Simulation summary

## β-cristobalite silica (I4̄2d), +2% uniaxial strain along [110]
PET-MAD-S 1.6+D3(BJ) (machine-learned potential) results
mean lattice thermal conductivity at 300 K: 11.23 W/(m K)
lattice thermal conductivity across the c axis at 300 K: 11.85 W/(m K)
lattice thermal conductivity along the c axis at 300 K: 10.01 W/(m K)
mean lattice thermal conductivity at 300 K with a single isotope of each element: 11.25 W/(m K)
lab value: unstrained SiO2 (amorphous, fused quartz): thermal conductivity 1.38 W/(m K) (300 K); unstrained SiO2 (quartz, P3121): thermal conductivity 6.7 W/(m K) (single crystal, in the basal plane, 298 K), thermal conductivity 13 W/(m K) (single crystal, along c, approximate value)

## hexagonal Sn₂PtY₆ (P6̄2m)
r2SCAN results
magnetisation: 0.15 T
spin polarisation at Fermi level: 63 %